Calculated properties

Q: What does r2SCAN with HSE06 band edges give for Va(O) in ErMoO4Cl (space group C2/m) (Wyck. 4i, x/a = 0.46, y/b = 0, z/c = 0.2) (remark: further charges may be stable)?
A: The spectral width of the emission at T = 300 K (h⁺ capture, initial q = +1) is 0.72 eV.

Task: estimate the PBEsol result for CaNi2Pd2Al6 (space group Amm2).
Answer: mean atomic volume 15.5 A^3/atom

Task: estimate the RPBE result for NaBrO3 (space group P213).
Answer: elastic modulus C33 30.8 GPa, elastic modulus C44 11.2 GPa and elastic modulus C66 11.2 GPa
When it is measured, the C44 is 15 GPa (cubic, single crystal, 298 K).

Task: estimate the r2SCAN result for CoNi4 (space group R-3m) (remark: without LO-TO splitting).
Answer: highest Γ-point phonon frequency 292 cm⁻¹

Q: What does r2SCAN+rVV10 give for Pt(110)/Cu3TaTe4(110) (remark: this method failed a lab check: work of separation)?
A: The interface separation energy is 2.57 J m⁻².

Task: estimate the r2SCAN result for AgHg2BS4 (space group Pmn21).
Answer: number of 4d electrons per silver atom in filled states 9.9, VBM-referenced center of mass of the occupied Ag 4d partial DOS -2.91 eV, number of 5d electrons per mercury atom in filled states 9.9, VBM-referenced center of mass of the occupied Hg 5d partial DOS -6.58 eV, number of 2p electrons per boron atom in filled states 2.3 and number of 3p electrons per sulfur atom in filled states 4.7

Q: What does r2SCAN give for WNi6Pt5 (space group Immm)?
A: The bare plasma frequency ωpl is 3.64 eV, the square root of the mean-square Fermi velocity is 2.78 ×10⁵ m/s, the ρλ is 12.1 ×10⁻¹⁶ Ω m², the minimum plasma energy ħω_p is 3.40 eV, the ħω_p (max) is 3.83 eV and the resistivity scaling figure of merit ρλ for the best axis is 10.7 ×10⁻¹⁶ Ω m².

Task: estimate the r2SCAN result for ZrNb2Sn (space group Cmcm).
Answer: stiffness coefficient c44 51.1 GPa, stiffness coefficient c55 96.1 GPa and stiffness coefficient c66 43.0 GPa

Q: What does r2SCAN, against HSE06's band edges give for Va(Rb) in Rb2BeSiO4 (space group F-43m)?
A: The acceptor level position above Ev is 1.02 eV and the depth ΔE of the deepest defect level from the closer of Ec and Ev is 1.02 eV.

Task: estimate the r2SCAN result for the ordered Ga0.5Al1.5O3(010) surface (space group Pna21) (remark: about 1.1 eV less on a face of like energy; a learned potential puts a cut that couldn't be used 0.34 J/m² lower).
Answer: surface semilocal IP 8.28 eV and surface electron affinity at the semilocal level 3.51 eV

Q: What does r2SCAN+U give for NaCuNi3O8 (space group P21/m)?
A: The volumetric mass density is 3.98 g/cm^3 and the decomposition energy (negative if stable) is 79 meV per atom.

Task: estimate the r2SCAN result for orthorhombic SmAlO3 (remark: 4f moments left out).
Answer: net magnetic moment μ 0.00 μB/atom